Simulation summary

crystal; symmetry; system; functional; net moment [μB/atom]
barium ditelluride (BaTe2); I4/mcm; -; r2SCAN+rVV10; 0.00
Co2RhW; P4/mmm; on the lattice of TaRhCo2; DFT-PBEsol; 0.16